Calculated properties

According to DFT-r2SCAN, the titanium tin fluoride TiSnF6 [C2/c] has an energy separation between the two highest valence bands of 0.30 eV.

At the DFT-r2SCAN level, delta-thulium sesquisulfide [P21/m] shows an energy separation between the two highest valence bands of 0.12 eV.

According to DFT-r2SCAN, CdP4 [P21/c] has an energy separation between the two highest valence bands of 0.54 eV.

At the r2SCAN+rVV10 level, the calcium indium bromide CaInBr3 [Cmcm] shows an energy separation between the two highest valence bands of 0.41 eV.

According to r2SCAN+rVV10, AgBaLaSe2Te [Cmcm] has an energy separation between the two highest valence bands of 0.05 eV.

According to DFT-r2SCAN, calcium metaniobate [C2/m] has an energy separation between the two highest valence bands of 0.06 eV.

According to r2SCAN+rVV10, C28H8F10S4 [P-1] has an energy separation between the two highest valence bands of 0.76 eV.

According to DFT-r2SCAN, the cesium barium fluoride Cs6BaF8 [Fm-3m] has an energy separation between the two highest valence bands of 0.00 eV.

At the r2SCAN+rVV10 level, the cesium copper cadmium bromide Cs2Cu2CdBr6 [C2/m] shows an energy separation between the two highest valence bands of 0.00 eV.

According to r2SCAN+rVV10, C3H6K2N10O4 [P-1] has an energy separation between the two highest valence bands of 0.11 eV.

According to DFT-r2SCAN, the calcium aluminum nitride Ca3AlN3 [P21/c] has an energy separation between the two highest valence bands of 0.00 eV.

At the r2SCAN+rVV10 level, C9H7NS2 [P21/c] shows an energy separation between the two highest valence bands of 0.00 eV.

At the DFT-r2SCAN level, ordered Na0.5Li0.5CdCl3 [R3] shows an energy separation between the two highest valence bands of 0.00 eV.

At the DFT-r2SCAN level, cesium hexafluoroantimonate [R-3] shows an energy separation between the two highest valence bands of 0.00 eV.

At the r2SCAN+rVV10 level, KNa2AcBr6 [R3] shows an energy separation between the two highest valence bands of 0.00 eV.

According to r2SCAN+rVV10, the cesium silver mercury selenide CsAgHgSe2 [Cmme] has an energy separation between the two highest valence bands of 0.26 eV.

According to r2SCAN+rVV10, TiF4 [I4/mmm] has an energy separation between the two highest valence bands of 0.00 eV.

At the r2SCAN+rVV10 level, RbBiMgTe3 [P21/m] shows an energy separation between the two highest valence bands of 0.19 eV.

According to DFT-r2SCAN, Sr2PoO4 [Pbam] has an energy separation between the two highest valence bands of 0.16 eV.

At the DFT-r2SCAN level, the potassium thallium titanium fluoride KTlTiF6 [P312] shows an energy separation between the two highest valence bands of 1.29 eV.

At the r2SCAN+rVV10 level, RbCaTmBr6 [P-31c] shows an energy separation between the two highest valence bands of 0.00 eV.

At the DFT-r2SCAN level, F3N2PSr6 [C2/m] shows an energy separation between the two highest valence bands of 0.05 eV.

According to r2SCAN+rVV10, Br2H3I [Cmc21] has an energy separation between the two highest valence bands of 0.00 eV.